Calculated properties

Mg2Zn5Ga3 in Ibam by r2SCAN => wavelength of the reflectance dip 480 nm, reflectivity at the bottom of the spectral dip 66 %
CuTiS2 in R3m by r2SCAN => wavelength of the reflectance dip 500 nm, reflectivity at the bottom of the spectral dip 27 %
ordered Zn7Ga0.5Al0.5 in P4/mmm by r2SCAN => wavelength of the reflectance dip 470 nm, reflectivity at the bottom of the spectral dip 72 %
Zr2RhCu in P21/m by r2SCAN => wavelength of the reflectance dip 470 nm, reflectivity at the bottom of the spectral dip 47 %
V4GaAl4 in I4/mmm by r2SCAN => wavelength of the reflectance dip 670 nm, reflectivity at the bottom of the spectral dip 50 %
AgAuSnSe4 in Imma by r2SCAN+rVV10 => wavelength of the reflectance dip 410 nm, reflectivity at the bottom of the spectral dip 25 %
Sc2Ru3Sn in Cmmm by r2SCAN => wavelength of the reflectance dip 720 nm, reflectivity at the bottom of the spectral dip 38 %
ScCuIn in P-62m by r2SCAN => wavelength of the reflectance dip 410 nm, reflectivity at the bottom of the spectral dip 40 %
Hf4PdGa in I422 by r2SCAN => wavelength of the reflectance dip 450 nm, reflectivity at the bottom of the spectral dip 46 %
Ca4MgZnIn2 in R-3m by r2SCAN => wavelength of the reflectance dip 630 nm, reflectivity at the bottom of the spectral dip 49 %
YHfSi in P4/nmm by r2SCAN => wavelength of the reflectance dip 720 nm, reflectivity at the bottom of the spectral dip 41 %
ordered Y3PTe1.5S0.5 in C2/m by r2SCAN+rVV10 => wavelength of the reflectance dip 420 nm, reflectivity at the bottom of the spectral dip 24 %
Ti5CN4 in R-3m by r2SCAN => wavelength of the reflectance dip 510 nm, reflectivity at the bottom of the spectral dip 24 %
ScPdPtIn in F-43m by r2SCAN => wavelength of the reflectance dip 520 nm, reflectivity at the bottom of the spectral dip 32 %
ZrV2Mo in Immm by r2SCAN => wavelength of the reflectance dip 540 nm, reflectivity at the bottom of the spectral dip 53 %
Y2Ir3PdGa4 in P-4m2 by r2SCAN => wavelength of the reflectance dip 610 nm, reflectivity at the bottom of the spectral dip 52 %
Sr2PdO4 in I4/mmm by r2SCAN => wavelength of the reflectance dip 510 nm, reflectivity at the bottom of the spectral dip 11 %
La2NiP2 in P63/mmc by r2SCAN => wavelength of the reflectance dip 410 nm, reflectivity at the bottom of the spectral dip 30 %
ordered Sn0.75Ge0.25Te in P4/mmm by r2SCAN+rVV10 => wavelength of the reflectance dip 520 nm, reflectivity at the bottom of the spectral dip 71 %
La3CBi in Pm-3m by r2SCAN+rVV10 => wavelength of the reflectance dip 570 nm, reflectivity at the bottom of the spectral dip 25 %
Y4Rh3 in R-3m by r2SCAN => wavelength of the reflectance dip 410 nm, reflectivity at the bottom of the spectral dip 35 %
Zr7In in Fm-3m by r2SCAN => wavelength of the reflectance dip 420 nm, reflectivity at the bottom of the spectral dip 49 %
InCrSe2 in R3m by r2SCAN => wavelength of the reflectance dip 670 nm, reflectivity at the bottom of the spectral dip 39 %
SiAsPo3 in R-3 by r2SCAN+rVV10 => wavelength of the reflectance dip 700 nm, reflectivity at the bottom of the spectral dip 57 %
CaMgAuAl in C2/m by r2SCAN => wavelength of the reflectance dip 580 nm, reflectivity at the bottom of the spectral dip 56 %
YPd5In2 in I4/mmm by r2SCAN => wavelength of the reflectance dip 550 nm, reflectivity at the bottom of the spectral dip 46 %
La2Ir2Si in C2/c by r2SCAN => wavelength of the reflectance dip 490 nm, reflectivity at the bottom of the spectral dip 46 %
Y3Mg3PtSi2 in P-62m by r2SCAN => wavelength of the reflectance dip 520 nm, reflectivity at the bottom of the spectral dip 43 %
rocksalt PuSb by r2SCAN+rVV10 => wavelength of the reflectance dip 480 nm, reflectivity at the bottom of the spectral dip 32 %
HfZrPd2 in Pmc21 by r2SCAN => wavelength of the reflectance dip 400 nm, reflectivity at the bottom of the spectral dip 37 %
ScTi3N4 in Cmmm by r2SCAN => wavelength of the reflectance dip 460 nm, reflectivity at the bottom of the spectral dip 13 %
TaNb2W3Mo6 in Immm by r2SCAN => wavelength of the reflectance dip 550 nm, reflectivity at the bottom of the spectral dip 53 %